Within TM, CaRuFeP2 in I-4m2 is found to have a unit-cell volume (10 atoms) of 148.3 Å³. HgAlSBr in P3m1, trigonal was studied in vdW-DF3-opt2, where its cell volume equals 109.3 Å³ and its number of atoms in the cell equals 4.